NbIr (Pmma) by PBEsol => cell volume V 62.60 Å³, number of formula units Z 2
CsKRb2Ca4As4 (I4mm) by r2SCAN+rVV10 => cell volume V 832.1 Å³, number of atoms in the cell 24